First-principles data

Q: What does DFT (r2SCAN) give for AuNb6Ta (space group Pm-3)?
A: The total spin moment is 0.00 μB/formula unit.

Task: estimate the DFT (PBE) result for O5VW (space group Pmma) (remark: another spin order may be lower).
Answer: magnetic moment per formula unit 0.83 μB

Task: estimate the r²SCAN+rVV10 result for IKO6Ti (space group P312).
Answer: total magnetic moment 0.00 μB per formula unit

Q: What does DFT (r2SCAN) give for Al2Li4MgTi (space group R-3m)?
A: The net magnetic moment is 0.00 μB/formula unit.

Q: What does PBE+U give for InNi3F7 (space group Imma)?
A: The magnetic moment is 0.00 μB/formula unit.

Q: What does LDA (VWN) give for L10 CoPt (space group P4/mmm)?
A: The total spin moment is 2.15 μB/formula unit.

Q: What does DFT (PBEsol) give for Co2InNd (space group Pmma)?
A: The net magnetic moment is 5.17 μB/formula unit.

Task: estimate the r²SCAN+U result for BCrO4Sr (space group Pnma) (remark: the magnetic order is undecided).
Answer: net moment per formula unit 0.00 μB

Q: What does DFT (r2SCAN) give for F5NbRb (space group C2/c)?
A: The total magnetic moment per formula unit is 1.00 μB.

Q: What does DFT (r2SCAN) give for CoFe2Ni2 (space group Cm) (remark: another spin order may be lower)?
A: The net magnetic moment per f.u. is 8.92 Bohr magnetons.

Task: estimate the r²SCAN+rVV10 result for CoFe4Ni15 (space group P4/mmm) (remark: another spin order may be lower).
Answer: magnetic moment 25.64 μB/formula unit

Q: What does DFT (r2SCAN) give for Ca2Zn (space group I4/mmm)?
A: The magnetic moment per formula unit is 0.00 μB.

Q: What does DFT (r2SCAN) give for Ge2Sc5Te2 (space group Cmce) (remark: the magnetic order is undecided)?
A: The magnetic moment is 2.08 μB per formula unit.

Q: What does rev-vdW-DF2 give for Mo2Te8TiV (space group Pmm2)?
A: The total spin moment is 0.46 μB per formula unit.

Task: estimate the DFT (r2SCAN) result for Hf8N9 (space group Immm).
Answer: total magnetic moment 0.00 μB per formula unit

Task: estimate the DFT (r2SCAN) result for Cu5F14 (space group P-1).
Answer: total spin moment 9.00 μB per formula unit

Task: estimate the DFT (r2SCAN) result for Cu5Li7O16Ta4 (space group P2).
Answer: magnetic moment per formula unit 0.00 μB

Q: What does DFT (r2SCAN) give for BiNaS2 (space group R-3m)?
A: The magnetic moment per formula unit is 0.00 μB.

Task: estimate the DFT-LDA result for CoGeMnPt (space group F-43m).
Answer: magnetic moment 4.87 μB per formula unit

Task: estimate the DFT (PBEsol) result for Eu2SSe (space group R-3m).
Answer: magnetic moment 13.94 μB per formula unit

Task: estimate the r²SCAN+rVV10 result for ClMoSe (space group P-1).
Answer: total magnetic moment 0.00 μB/formula unit

Q: What does B3LYP give for Ba3Hf2O7 (space group I4/mmm)?
A: The total spin moment per formula unit is 0.00 μB.

Q: What does r²SCAN+rVV10 give for InSb7Sn4 (space group P2_1/m)?
A: The total magnetic moment per formula unit is 0.00 μB.

Task: estimate the DFT (PBE) result for CuSe3ThTl (space group Cmcm).
Answer: magnetic moment 0.00 μB per formula unit